Computed values

| crystal | space group | system | theory | remark | result |
|---|---|---|---|---|---|
| rhombohedral ordered SnSe0.75Te0.25 | R-3m | biaxial ε_∥ = +1.5%, (0001) plane | GAM | - | lowest optical-branch frequency at the BZ center (negative for an imaginary mode) -88.44 cm^-1 |
| orthorhombic RhPt2Zn | Cmmm | biaxial ε_∥ = -1.5%, (001) plane | PET-OMat-S (machine-learned potential) | - | lowest optical-branch frequency at the BZ center (negative for an imaginary mode) 63.29 cm^-1 |
| tetragonal Ag2HgGeSe4 | I-42m | - | r2SCAN | - | lowest optical-branch frequency at the BZ center (negative for an imaginary mode) 15.68 cm^-1 |
| monoclinic Rh3Cu6InSn2 | C2/m | sheared by +3% between the [010] and [100] axes | PET-OMat-S (machine-learned potential) | - | lowest optical-branch frequency at the BZ center (negative for an imaginary mode) 62.17 cm^-1 |
| La2RuTe | R-3m | - | r2SCAN | - | lowest optical-branch frequency at the BZ center (negative for an imaginary mode) -92.73 cm^-1 |
| Zr3Ti3Ge2As | P-62m | - | MACE-MPA-0 (machine-learned potential) | - | lowest optical-branch frequency at the BZ center (negative for an imaginary mode) 121.8 cm^-1 |
| tetragonal Ag2CuAsTe4 | I-4 | - | PET-OMAD-S (machine-learned potential) | - | lowest optical-branch frequency at the BZ center (negative for an imaginary mode) 21.92 cm^-1 |
| rhombohedral Hf2VMo2 | R-3m | +3.6% axial strain in the [11-20] direction | PBEsol | - | lowest optical-branch frequency at the BZ center (negative for an imaginary mode) 122.1 cm^-1 |
| monoclinic ordered In1.5Ga0.5NAs | Cm | - | SevenNet-l3i5 (machine-learned potential) | - | lowest optical-branch frequency at the BZ center (negative for an imaginary mode) 46.71 cm^-1 |
| rhombohedral ordered Cd0.2Zn0.8S0.4Te0.6 | R3m | biaxial ε_∥ = -1.6%, (10-10) plane | MACE-MPA-0+D3(BJ) (machine-learned potential) | - | lowest optical-branch frequency at the BZ center (negative for an imaginary mode) 22.46 cm^-1 |
| CoNiAl6 | R3m | - | MACE-MPA-0 (machine-learned potential) | - | lowest optical-branch frequency at the BZ center (negative for an imaginary mode) 53.13 cm^-1 |
| tetragonal LaMnGa | P4/nmm | - | HSE06 | not the ground state; doubtful | lowest optical-branch frequency at the BZ center (negative for an imaginary mode) 90.05 cm^-1 |
| monoclinic Y2CoSn3 | Cm | - | PET-OMat-S (machine-learned potential) | - | lowest optical-branch frequency at the BZ center (negative for an imaginary mode) 68.85 cm^-1 |
| orthorhombic CaS2 | Immm | - | LDA | doubtful: differences from other cells or methods may come from unequal k-meshes, smearings or other settings | lowest optical-branch frequency at the BZ center (negative for an imaginary mode) 114.4 cm^-1 |
| alpha-Sr2VO4 | I4/mmm | - | r2SCAN | - | lowest optical-branch frequency at the BZ center (negative for an imaginary mode) 126.6 cm^-1 |
| tetragonal LuBiO2I2 | P4mm | - | rVV10 | - | lowest optical-branch frequency at the BZ center (negative for an imaginary mode) 42.70 cm^-1 |
| orthorhombic RuPtO4 | Cmmm | biaxial ε_∥ = +2.4%, (001) plane | HISS | doubtful: the run may have ended in a false, metastable or unconverged electronic or spin state | lowest optical-branch frequency at the BZ center (negative for an imaginary mode) -987.6 cm^-1 |
| triclinic As2OSeS | P1 | -2.4% biaxial strain in (010), no Poisson relaxation | rVV10 | - | lowest optical-branch frequency at the BZ center (negative for an imaginary mode) 46.96 cm^-1 |
| Ag2PdF3Br | Amm2 | - | r2SCAN | - | lowest optical-branch frequency at the BZ center (negative for an imaginary mode) -31.93 cm^-1 |
| rhombohedral CsScSeTe | R3m | - | PBEsol | - | lowest optical-branch frequency at the BZ center (negative for an imaginary mode) 57.19 cm^-1; mean electronic dielectric constant ε_∞ 7.995; static refractive index n(0) averaged over directions 2.828 |
| tetragonal LiCd2InS4 | I-42m | - | HISS | - | lowest optical-branch frequency at the BZ center (negative for an imaginary mode) 70.73 cm^-1 |
| WGe5C6 | C222 | at 3 GPa | PBEsol | - | lowest optical-branch frequency at the BZ center (negative for an imaginary mode) 134.2 cm^-1 |
| hexagonal Ga3N2As | P63mc | - | r2SCAN | - | lowest optical-branch frequency at the BZ center (negative for an imaginary mode) 43.11 cm^-1 |
| orthorhombic B2NP | Pmc21 | - | GAM | - | lowest optical-branch frequency at the BZ center (negative for an imaginary mode) 268.7 cm^-1 |
| tetragonal YScAu | I4mm | - | SevenNet-l3i5 (machine-learned potential) | - | lowest optical-branch frequency at the BZ center (negative for an imaginary mode) 67.44 cm^-1 |
| rhombohedral PdPt2Sb2 | R-3m | +1% axial strain in the [1-100] direction | PET-OMat-S (machine-learned potential) | - | lowest optical-branch frequency at the BZ center (negative for an imaginary mode) 56.29 cm^-1 |
| monoclinic ordered AgGaSe0.5S0.5Te | C2 | - | PBEsol | - | lowest optical-branch frequency at the BZ center (negative for an imaginary mode) 26.57 cm^-1 |
| tetragonal Pb3ZnS4 | P4/mmm | - | r2SCAN | - | lowest optical-branch frequency at the BZ center (negative for an imaginary mode) -150.6 cm^-1 |
| CdGa2GeO6 | P-3m1 | - | SevenNet-l3i5+D3(BJ) (machine-learned potential) | - | lowest optical-branch frequency at the BZ center (negative for an imaginary mode) 41.14 cm^-1 |
| cubic ScAgCuIn | F-43m | +2% biaxial strain in (001), no Poisson relaxation | r2SCAN | - | lowest optical-branch frequency at the BZ center (negative for an imaginary mode) 90.78 cm^-1 |
| orthorhombic WSi3C4 | Amm2 | - | HSE06 | - | lowest optical-branch frequency at the BZ center (negative for an imaginary mode) 147.9 cm^-1 |
| monoclinic LaAuSO2 | P21 | biaxial ε_∥ = -1.2%, (001) plane | HSE06 | - | lowest optical-branch frequency at the BZ center (negative for an imaginary mode) 50.65 cm^-1 |